Simulation summary

CeCs$_2$Cl$_4$F$_2$ (C2/m, no. 12) by r2SCAN+rVV10 -> cell volume per atom 28.9 Å3/atom
Ta$_2$Ba$_3$RaO$_9$ (P321, no. 150) by DFT (PBEsol) -> magnetic moment 0.00 μB per atom
CuAgIrRu (P3m1, no. 156) by r2SCAN meta-GGA -> minimum optical phonon frequency ω$_{min}$ at the Γ point (imaginary modes negative) 54.76 1/cm
PdCdMg$_4$As$_4$ (Pm, no. 6) by PW91 (remark: doubtful: it includes the strain energy of another functional's geometry) -> ΔE$_f$ -0.44 eV per atom